Simulation summary

* LaCI (C2/m): r²SCAN width of the transparency window above the lowest plasmon 0.55 eV, hyperbolic bandwidth 1.15 eV, chroma √(a*² + b*²) 20, lightness L* 46, a* 19, b* -7
* In2O3 (P63/mmc): HSE theoretical band gap 2.2 eV [measured: In2O3 (Ia-3): band gap = 2.8 eV (indirect)]